BiAlSe3 in Ama2 by r²SCAN and r²SCAN+rVV10 (remark: signs depend on the cell's orientation) → ions' part of the Pockels coefficient (r42) -1.30 pm/V, ions' part of the Pockels coefficient (r51) 2.96 pm/V, ions' part of the Pockels coefficient (r23) -0.47 pm/V, ions' part of the Pockels coefficient (r33) -2.29 pm/V, ions' part of the Pockels coefficient (r13) 1.03 pm/V
chalcopyrite silver gallium ditelluride by Boltzmann equation in r²SCAN → share of the lattice thermal conductivity that is tunnelling between modes at 300 K by the Boltzmann equation in r2SCAN 5.01 %, ratio of the best direction's lattice thermal conductivity to the worst's at 300 K by the Boltzmann equation in r2SCAN 1.02, lattice thermal conductivity in its worst direction at 300 K by the Boltzmann equation in r2SCAN 1.69 W/(m K), mean width of the phonons, as a share of their frequency, at 300 K by the Boltzmann equation in r2SCAN 3.10 %, mean lattice thermal conductivity at 300 K by the Boltzmann equation in r2SCAN 1.70 W/(m K); vs measured: thermal conductivity 1 W/(m K) (chalcopyrite, 300 K)
Zr3CoAl3Sn2 in P-62m by DFT-r2SCAN → electrons per atom (filled shells, Zr 4d) 3.2, band centre from the Fermi level (filled shells, Zr 4d) -2.23 eV, electrons per atom (filled shells, Co 3d) 7.9, band centre from the Fermi level (filled shells, Co 3d) -2.27 eV, electrons per atom (filled shells, Al 3p) 2.2, band centre from the Fermi level (filled shells, Al 3p) -3.78 eV
TlF3(010) (Pnma)/BaSe(100) (Fm-3m) junction by r²SCAN+rVV10 → work of separation 1.30 J/m², shortest distance across 2.59 Å
NaTlReF6 in P-31c by DFT-r2SCAN → nearest neighbours (Re–F) 1.96 Å, nearest neighbours (Na–F) 2.30 Å, nearest neighbours (Tl–F) 2.79 Å
MgZr3N in Cmcm, (011) facet by DFT-r2SCAN → surface energy 1.7 J/m2
MgCoMn3O8 in R-3m by r²SCAN+U → mean Bader basin volume (Mg) 4.5 Å³, mean Bader basin volume (Co) 9.7 Å³, mean Bader basin volume (Mn) 6.7 Å³, mean Bader basin volume (O) 13.5 Å³
Ga3Se2S in P3m1, +1.5% biaxial strain in the (0001) plane by r²SCAN+D3(BJ) → volume 24 Å³/atom
Rb2CuBr2Cl2 in Cmce by r²SCAN+rVV10 → energy above hull 0.0 meV/atom, cohesive energy 3.16 eV/atom, density 3.75 g/cm³
V2CuGa in Pmmm by DFT-r2SCAN → lowest optical phonon at the zone centre (negative if imaginary) 136.5 cm⁻¹
Sr3Zn2Si3 in Cmcm by DFT-r2SCAN → field gradient Vzz (Zn) 7.96 ×10²¹ V/m², field gradient's asymmetry (Zn) 0.11, quadrupole coupling size (Zn) 23.5 MHz, highest NQR line (Zn) 7.03 MHz
K2La2SnS6 in C2/m by r²SCAN+rVV10 → distance to the next valence band 0.01 eV